Calculated properties

crystal & symmetry & method & energy change from FM to the most stable non-FM ordering [meV per magnetic atom] \\
\hline
FeRbBrCl$_{2}$ & Ibam, No. 72 & DFT-r2SCAN & -89 \\
ReTiBa$_{2}$O$_{6}$ & R$\bar{3}$m, No. 166 & r2SCAN+U & -382 \\
MnNaF$_{4}$ & C2/c, No. 15 & r2SCAN+U+rVV10 & -4.3 \\
MnNi3N & Pm-3m & DFT-r2SCAN & 57 \\
GaIr$_{2}$CeSi & P4/nmm, No. 129 & DFT-PBE & -1 \\
FeCsSiO$_{4}$ & P6$_{3}$, No. 173 & DFT-PBE & -33 \\
SnNiMn & F$\bar{4}$3m, No. 216 & r2SCAN+rVV10 & 90 \\
Sr2FeP2 & Ibam & DFT-r2SCAN & -12 \\
RhMn$_{3}$Sc$_{2}$ & P6$_{3}$/mmc, No. 194 & DFT-r2SCAN & -164 \\
AuGd & Immm, No. 71 & DFT-r2SCAN & -5.6 \\